Task: estimate the r2SCAN+SOC result for Ti4GaSn intermetallic (C2/m).
Answer: volume of the conventional unit cell (12 atoms) 206.3 Å³